crystal, space group, method, result
CsRbNbI6, C2, r2SCAN+rVV10, electron m* (∥ b) 1.6 m0; electron effective mass along an axis tilted 12 degrees from [101] 2.4 m0; me* along [10−1] 3.2 m0
Ni2PdF6, P42/mnm, r2SCAN+U, in-plane electron effective mass m*ab 2.5 m0
strontium tantalum oxynitride, Pmn21, DFT-r2SCAN, electron effective mass along a 0.46 m0; electron m* (∥ b) 0.54 m0; electron m* (∥ c) 0.77 m0
NaIn4I5, I4/m, r2SCAN+rVV10, in-plane electron effective mass m*ab 0.38 m0; electron m* (∥ c) 0.37 m0
NaLiPo, Pnma, r2SCAN+rVV10, electron effective mass along a 0.15 m0; electron m* (∥ b) 0.16 m0; electron m* (∥ c) 0.16 m0
CsRbNbCl6, P-31c, r2SCAN+rVV10, in-plane electron effective mass m*ab 17 m0; electron m* (∥ c) 10 m0
Eu3RuO7, Cmcm, DFT-r2SCAN, electron m* (∥ c) 36 m0
BaBe2CdH8, P-3m1, DFT-r2SCAN, in-plane electron effective mass m*ab 0.99 m0; electron m* (∥ c) 0.70 m0
SrSn4Se5, Immm, r2SCAN+rVV10, electron m* (∥ b) 0.082 m0; electron effective mass along a 0.44 m0; electron m* (∥ c) 0.44 m0
CuP3O9, Cc, DFT-r2SCAN, electron effective mass along an axis tilted 17 degrees from [101] 6.3 m0; electron m* (∥ b) 7.0 m0; electron effective mass along an axis tilted 6 degrees from [10−1] 21 m0
Cs3NbCl7, P4/mbm, r2SCAN+rVV10, in-plane electron effective mass m*ab 6.5 m0; electron m* (∥ c) 1.4 m0
HgP2H4, Cc, DFT-r2SCAN, mn* at 6° to the bc-plane normal 0.32 m0; electron m* (∥ b) 0.92 m0; electron effective mass at 6° from the c axis 1.8 m0